Simulation summary

- rhombohedral Rb₄PoS (space group R3̄m): HSE06 hybrid DFT calculated minimum direct energy gap 2.27 eV, calculated E_gap with SO coupling 1.66 eV, calculated SOC-corrected minimum direct gap 1.66 eV